First-principles data

Formula, Space group, System, Theory, Result
GdV0.5Ga0.5O3, Pnma, random alloy, r²SCAN+U, mean nearest neighbour distances (V–O) 2.02 Å; mean nearest neighbour distances (Ga–O) 1.99 Å
Zr6ON2, Pnnm, (013)-oriented surface, r²SCAN, work function 3.4 eV